First-principles data

HISS gives the (110) facet of Ag9Cu [C2/m, no. 12] (film 11.2 angstroms in thickness) (remark: doubtful: it includes the strain energy of another functional's geometry) a surface energy of 0.99 J/m2.
PBEsol predicts that the (010) facet of IrBiSe [P2_1/c, no. 14] (film 9.5 angstroms in thickness) has a surface energy of 1.11 J/m2.
r2SCAN predicts that the (010) facet of Ba2Sb2Te5 [P2_12_12_1, no. 19] has a surface energy of 0.24 J/m2.
r2SCAN predicts that the (001) facet of LiB3C3N2 [Pnma, no. 62] has a surface energy of 0.30 J/m2.
OFR2 predicts that the (100) facet of LaRhNiSnAs [P4/nmm, no. 129] (film 4.3 angstroms in thickness) (remark: doubtful: it includes the strain energy of another functional's geometry) has a surface energy of 1.08 J/m2.
r²SCAN+rVV10 predicts that the (111) surface of ThSb [Fm-3m] (ending in half a plane of Th over Sb) has a surface energy of 1.65 J/m2.
r2SCAN gives the (110) facet of Zn3CoS4 [P-43m, no. 215] a surface energy of 0.65 J/m2.
r²SCAN+rVV10 predicts that the (101) surface of CuAl2PN4 [I-4] has a surface energy of 2.52 J/m2.